Simulation summary

| formula | space group | functional | site moments (S) [μB] |
|---|---|---|---|
| tetragonal Co$_{2}$Ba$_{4}$S$_{4}$I$_{5}$ | I4/m | r2SCAN+rVV10 | 0.05 |